{"compound": "SrEu4Ag5", "space_group": "No. 123", "method": "r2SCAN", "unit cell volume [Å³]": 276.5, "number of atoms in the cell": 10, "volume per atom [Å³]": 27.65}
{"compound": "Ti6Ta2Mo", "space_group": "P-3", "method": "PET-OMat-S (machine-learned potential)", "volume of the unit cell (9 atoms) [Å³]": 154.5}
{"compound": "Nb6Mo5Rh", "space_group": "Immm", "method": "r2SCAN", "volume of the unit cell (Z = 2) [Å³]": 397.0, "volume per atom [Å³]": 16.54}
{"compound": "Y4SnSiS2", "space_group": "No. 119", "method": "rev-vdW-DF2", "volume of the conventional unit cell [Å³]": 387.5, "number of atoms in the cell": 16}